Q: What does r2SCAN with HSE06 band edges give for interstitial H in BaSi4O9 (P321) (in the growth that favours it most)?
A: The formation energy at the VBM for charge state +1 is -1.56 eV, the formation energy at the VBM for charge state 0 is 3.36 eV and the formation energy at the VBM for charge state -1 is 6.81 eV.

Q: What does r2SCAN+rVV10 give for KFeZrSe3 (potassium iron zirconium selenide) (P2_1/m)?
A: The electron band mass is 0.87 m_0.

Q: What does HSE06 hybrid DFT give for SrCdSSe (R3m)?
A: The electron band mass is 0.18 m_0.

Task: estimate the r2SCAN meta-GGA result for GdYV2O8 (gadolinium yttrium vanadium oxide) (I-4m2).
Answer: Gd RMS displacement per axis at 298 K 0.069 angstrom, Y RMS displacement per axis at 298 K 0.071 angstrom, V RMS displacement per axis at 298 K 0.068 angstrom and O RMS displacement per axis at 298 K 0.097 angstrom

Task: estimate the GGA-PBEsol result for YBO2Se (Cmc2_1).
Answer: electron band mass 1.45 m_0

Q: What does r2SCAN meta-GGA give for the Ca-Pd-Sn compound CaPd3Sn (Cmcm)?
A: The average Bader charge of Ca is 1.41 e, the average Bader charge of Pd is -0.61 e and the average Bader charge of Sn is 0.42 e.

Q: What does HSE06 hybrid DFT give for Mo2Te3Se (P3m1)?
A: The theoretical minimum direct band gap is 1.18 eV and the theoretical Eg (with SOC) is 0.98 eV.

Task: estimate the r2SCAN+rVV10 shifted to the HSE06 gap result for Ag2Al2Te3S (C2).
Answer: theoretical energy difference ΔE (absorption onset minus band gap) 0.26 eV, absorption threshold for vertical transitions at α = 10 μm⁻¹ 3.26 eV, direct-transition absorption coefficient α(589 nm) 0.00 per μm and theoretical maximum power conversion efficiency of a 0.5 μm thick solar cell from direct absorption 14.2 %

Q: What does r2SCAN meta-GGA give for the Mg-Pd-Bi compound Mg6Pd5Bi (Immm)?
A: The EFG Vzz (Bi) is 15.2 ×10²¹ V/m², the asymmetry parameter of the electric field gradient at Bi is 0.10, the Bi quadrupolar coupling magnitude is 155 MHz and the highest-frequency Bi NQR line is 25.8 MHz.

Q: What does r2SCAN+rVV10 give for stannite-type Cu2ZnSiTe4?
A: The average linear thermal expansion coefficient at 300 K is 9.1 10⁻⁶/K, the linear thermal expansivity α averaged over the range 300–1000 K is 9.6 10⁻⁶/K, the coefficient of thermal expansion at 300 K in the full quasiharmonic approximation is 9.6 10⁻⁶/K, the Grüneisen parameter γ at 300 K is 1.07, the (∂P/∂T)_V at 300 K is 1.6 MPa/K and the relative volume increase due to zero-point motion is 0.42 % of volume.

Task: estimate the r2SCAN meta-GGA result for K2NiP2 (potassium nickel phosphide) (Cmcm).
Answer: a-axis electron effective mass 0.65 m_0, effective mass of electrons along the crystallographic c axis 3.4 m_0 and electron mass parallel to the b-axis 5.6 m_0

Q: What does GGA-PBEsol give for the (10-10) surface of Pd6Cu2Ge (palladium copper germanide) (P-62m) (18.8 Å thin film)?
A: The theoretical band gap is 0.0 eV.